| crystal | space group | theory | net magnetic moment [μB per atom] |
|---|---|---|---|
| BaPb2O3 | Cm, #8 | r2SCAN+rVV10 | 0.00 |
| TlInSnTe4 | I-4, #82 | r2SCAN+rVV10 | 0.00 |
| Na2TeO4 | Imma | HSE06 hybrid DFT | 0.00 |
| Ba2GaSiC6 | P-6m2 | DFT (PBEsol) | 0.00 |
| Rb4BeP2 | R-3m | r2SCAN meta-GGA | 0.00 |
| HgSi6O12 | R-3 | r2SCAN meta-GGA | 0.00 |
| LiMgSn | F-43m | r2SCAN meta-GGA | 0.00 |
| La3RhIn5 | P-62m | DFT (PBEsol) | 0.00 |
| MgPdSi | Pnma, #62 | r2SCAN meta-GGA | 0.00 |
| Mg3Cd3O2 | P-3m1, #164 | r2SCAN meta-GGA | 0.00 |
| CaY2H4O2 | I4/mmm | r2SCAN meta-GGA | 0.00 |
| BiAuOS | Cmme, #67 | r2SCAN+rVV10 | 0.00 |
| Sr3FeO5 | P-1, #2 | r2SCAN+U | 0.00 |
| Nb3AsSe3 | P6_3/m, #176 | r2SCAN+rVV10 | 0.00 |
| RbOH·3H2O | Amm2, #38 | r2SCAN+rVV10 | 0.00 |
| MgNi3Be2 | P4/mmm, #123 | r2SCAN meta-GGA | 0.00 |